{"formula": "tetragonal AmBa2O6Zr", "sg": "P4/mmm, no. 123", "xc": "r2SCAN", "ρ_calc [g/cc]": 7.35, "E_hull (compound itself excluded from the hull) [meV/atom]": 37, "atomization energy per atom [eV atom⁻¹]": 6.21}
{"formula": "monoclinic Al2CGe2La2", "sg": "C2/m, no. 12", "xc": "r2SCAN", "ε′(633 nm)": 15, "imaginary part of the dielectric constant at a wavelength of 633 nm": 17}
{"formula": "tetragonal Fe4Ti3V(110)", "sg": "P4/mmm, no. 123", "case": "film 6.1 angstroms in thickness", "xc": "PBEsol", "electron work function [eV]": 4.60}
{"formula": "monoclinic P2Se6Sr2", "sg": "P2_1/c, no. 14", "xc": "r2SCAN+rVV10", "avg. Bader charge (Sr) [e]": 1.54, "avg. Bader charge (P) [e]": 0.41, "avg. Bader charge (Se) [e]": -0.65}
{"formula": "monoclinic Bi2Mg8Rh", "sg": "C2/m, no. 12", "xc": "r2SCAN", "interband imaginary permittivity ε″ at 0.5 eV": 26, "interband imaginary permittivity ε″ at 0.75 eV": 20, "interband imaginary permittivity ε″ at 1 eV": 28, "interband imaginary permittivity ε″ at 1.25 eV": 32, "interband imaginary permittivity ε″ at 1.5 eV": 27, "interband imaginary permittivity ε″ at 2 eV": 23}
{"formula": "TlErTe2", "sg": "R-3m", "case": "at 300 K", "xc": "r2SCAN+rVV10", "lattice thermal conductivity κL of an individual 100 nm crystallite along the a axis [W/(m·K)]": 1.1, "lattice contribution to the thermal conductivity along b within one grain of size 100 nm [W/(m·K)]": 1.1, "c-axis κph within one 100 nm crystallite [W/(m·K)]": 0.79}
{"formula": "trigonal AlN3ScY", "sg": "P3m1, no. 156", "case": "uniaxial strain ε = +0.8% along [1-100]", "xc": "r2SCAN", "strain energy per atom [meV/atom]": 0.561, "uniaxial stress (tension positive) [GPa]": 2.103}
{"formula": "tetragonal ClLaNb2NiO7", "sg": "P4/mmm, no. 123", "xc": "MACE-MPA-0 (machine-learned potential)", "average volume per atom [Å³ per atom]": 15.3}
{"formula": "beta-strontium dibromide", "sg": "Fm-3m, no. 225", "xc": "LDA", "calculated VBM–CBM gap [eV]": 4.04}
{"formula": "HfZr2Ni", "sg": "P4/mmm", "case": "on the lattice of HfZr2Pd", "xc": "HISS", "lowest optical phonon frequency at Γ (imaginary shown as negative) [cm⁻¹]": 84.81}
{"formula": "tetragonal As4Ga5P", "sg": "I-4m2, no. 119", "case": "(001) in-plane biaxial strain of -0.8%", "xc": "PBEsol", "lowest optical phonon frequency at Γ (imaginary shown as negative) [cm⁻¹]": 60.06}
{"formula": "Rh5Ir7", "sg": "C2/m", "xc": "r2SCAN", "calculated VBM–CBM gap [eV]": 0.00}
{"formula": "Ba2SrS3", "sg": "P-3m1", "case": "at 600 K", "xc": "r2SCAN+rVV10", "lattice component of thermal conductivity (κl) [W/(m·K)]": 2.4, "isotopically pure κph [W/(m·K)]": 2.4, "κ_lat (grain size 100 nm) [W/(m·K)]": 1.7, "lattice heat diffusivity [mm²/s]": 1.8, "heat capacity at constant volume (Cv) [MJ/(m³ K)]": 1.33, "heat-capacity-weighted mean anharmonic linewidth relative to frequency (%)": 4.5}
{"formula": "trigonal SSeZr", "sg": "P3m1, no. 156", "xc": "r2SCAN+D4", "elongation of the equilibrium crystal shape": 1, "formation energy ΔEf for a 5 nm crystallite [eV atom⁻¹]": -1.609}
{"formula": "Sr2AuAl6Si4", "sg": "R-3m", "xc": "r2SCAN", "Sr-site Vzz [×10²¹ V/m²]": -0.80, "strontium electric field gradient (EFG) asymmetry parameter": 0.00, "magnitude of the Sr quadrupole coupling constant [MHz]": 5.92, "highest ν_NQR(Sr) [MHz]": 0.986}
{"formula": "monoclinic AgFe2Pd8", "sg": "C2/m, no. 12", "xc": "r2SCAN", "average volume per atom [Å³ per atom]": 14.8}